First-principles data

Crystal  Symmetry  Case  Functional  Result
Li5HF4  R-3m  +3% biaxial strain in the (0001) plane  PBEsol  softest optical mode frequency at q = 0 (negative if unstable) 105.0 1/cm; average high-frequency dielectric constant 2.363; isotropically averaged refractive index n(λ → ∞) 1.537; optical birefringence (extraordinary minus ordinary) -0.054
cubic AgAuMgTi  F-43m, #216  -  EAM (force field)  softest optical mode frequency at q = 0 (negative if unstable) 102.4 1/cm
orthorhombic AlInZr<sub>2</sub>  Cmmm, #65  -  PET-OMAD-S (machine-learned potential)  softest optical mode frequency at q = 0 (negative if unstable) 76.54 1/cm
tetragonal CaGeMg  P4/nmm, #129  -  HSEsol  softest optical mode frequency at q = 0 (negative if unstable) 112.8 1/cm
cubic AcClS  F-43m, #216  -  r²SCAN  softest optical mode frequency at q = 0 (negative if unstable) 151.9 1/cm; average high-frequency dielectric constant 4.326; isotropically averaged refractive index n(λ → ∞) 2.080; optical birefringence (extraordinary minus ordinary) 0.000
trigonal Ba<sub>3</sub>Nb<sub>2</sub>O<sub>9</sub>Sr  P-3m1, #164  -1.5% biaxial strain in the (10-10) plane  PBEsol  softest optical mode frequency at q = 0 (negative if unstable) -118.9 1/cm
cubic BaSe<sub>3</sub>Ti  Pm-3m, #221  -  MACE-MPA-0 (machine-learned potential)  softest optical mode frequency at q = 0 (negative if unstable) -119.8 1/cm
tetragonal Mo<sub>2</sub>O<sub>4</sub>Sr  I4<sub>1</sub>/amd, #141  -  r²SCAN  softest optical mode frequency at q = 0 (negative if unstable) -116.3 1/cm
Sr2NH  P-3m1  -  PET-MAD-S 1.6 (machine-learned potential)  softest optical mode frequency at q = 0 (negative if unstable) 107.2 1/cm
Ba2CaSnSe3S  Pm  -  PET-MAD-S 1.6 (machine-learned potential)  softest optical mode frequency at q = 0 (negative if unstable) 24.30 1/cm
orthorhombic AlAsB<sub>3</sub>P<sub>3</sub>  Amm2, #38  -  MACE-MPA-0 (machine-learned potential)  softest optical mode frequency at q = 0 (negative if unstable) 103.5 1/cm
tetragonal NiRu<sub>2</sub>Y<sub>3</sub>  P4/mmm, #123  -1% biaxial strain in the (110) plane  r²SCAN  softest optical mode frequency at q = 0 (negative if unstable) 64.07 1/cm